Simulation summary

Ba2SiSe4 (space group Pnma), K on Ba's site | r2SCAN+rVV10, against HSE06's band edges | acceptor transition level of the dopant relative to the valence-band maximum 0.59 eV | ionization energy of the deepest defect level, measured from the nearer band edge 0.59 eV